Computed values

La₂MoCrC₃ [Cm] / DFT-r2SCAN / logarithmic derivative of the magnetic moment with respect to volume: 3.78 / bulk modulus −V(∂P/∂V): 114 GPa
Ba₃P₂ (barium phosphide) [P3̄m1] / r2SCAN+rVV10 / heat of formation: -1.23 eV/atom [expt.: Ba3P2 (phase not stated): formation enthalpy = -118 kcal/mol (298 K)]
Na₂TeO₃ (disodium tellurite) [P2₁/c], hole transport / r2SCAN + spin-orbit coupling / Seebeck coefficient (1e+18 cm⁻³ doping, 300 K): 563 μV/K / Seebeck coefficient (1e+19 cm⁻³ doping, 300 K): 366 μV/K / Seebeck coefficient (1e+20 cm⁻³ doping, 300 K): 180 μV/K / Seebeck coefficient (1e+21 cm⁻³ doping, 300 K): 41 μV/K
NbIrAuZn [P4mm] / DFT-r2SCAN / ρλ along the worst axis: 19.0 ×10⁻¹⁶ Ω m²
AgInSe₂(110) (I4̄2d) on top of CsF(110) (Fm3̄m) / r2SCAN+rVV10 with HSE06 band edges / hole barrier from AgInSe₂ into CsF: 3.00 eV / electron barrier from CsF into AgInSe₂: -3.46 eV
Ni7InAs2 [I4/mmm] / DFT-r2SCAN / heat of formation: -0.17 eV/atom
Sm₃MnAlS₇ [P6₃] / r2SCAN and HSE06 / static dielectric constant ε0: 16.1
BeZnSn₂As₄ [I4̄2m], conduction electrons / HSE06 + spin-orbit coupling / Seebeck coefficient (1e+18 cm⁻³ doping, 600 K): -410 μV/K / Seebeck coefficient (1e+19 cm⁻³ doping, 600 K): -223 μV/K / Seebeck coefficient (1e+20 cm⁻³ doping, 600 K): -94 μV/K